* AlB2-type YB$_2$: DFT (LDA) conventional cell volume 34.58 Å³, number of formula units Z 1, volume per atom 11.53 Å³
* TaVN$_2$ (No. 174): DFT (LDA) cell volume V (Z = 3) 120.1 Å³, volume per atom 10.01 Å³
* PrV$_4$In$_4$Al$_4$ (No. 139): DFT-PBE unit cell volume (26 atoms) 502.6 Å³, volume per atom 19.33 Å³
* Ba2SrLa5Ga12 (Pmm2): r2SCAN+rVV10 unit-cell volume 538.4 Å³, number of formula units Z 1
* C$_4$H$_6$S$_2$ (No. 14): r2SCAN+D3(BJ)-ATM volume of the unit cell (48 atoms) 554.8 Å³, volume per atom 11.56 Å³
* Pd9Zn8Si2 (P4/mmm): DFT-r2SCAN unit cell volume (19 atoms) 269.4 Å³
* KRbAg$_2$ZrTe$_4$ (No. 3): DFT-HSE06 conventional cell volume 319.4 Å³, number of formula units Z 1
* Sn$_2$SiGe$_2$ (No. 160): PET-OMat-S (machine-learned potential) conventional cell volume (hexagonal axes, 30 atoms) 839.0 Å³
* beta-GaAlO$_3$: MACE-MPA-0+D3(BJ) (machine-learned potential) volume of the conventional unit cell 204.1 Å³, number of atoms in the cell 20
* InAgCu$_2$ (No. 164): PET-OMat-S (machine-learned potential) unit-cell volume (4 atoms) 66.34 Å³
* CaLaAgTe$_3$ (No. 11): r2SCAN+rVV10 conventional cell volume 385.0 Å³, number of atoms in the cell 12
* Na6CaI8 (Fm-3m): r2SCAN+rVV10 unit-cell volume 2081 Å³, number of formula units Z 4
* In(OH)F2 (Cc): r2SCAN+rVV10 cell volume V (20 atoms) 221.8 Å³
* NaZnP (No. 129): DFT-PBEsol unit-cell volume (6 atoms) 109.9 Å³, volume per atom 18.32 Å³
* CaGeO3 perovskite (Pnma): AM05 unit-cell volume (Z = 4) 208.0 Å³
* MgY$_2$In (No. 225): DFT-PBEsol conventional cell volume (16 atoms) 409.2 Å³